Calculated properties

compound, symmetry, method, unit cell volume (Z = 1) [Å³], volume per atom [Å³]
In2GaPSb2, P3m1, PET-MAD-S 1.6 (machine-learned potential), 178.5, 29.75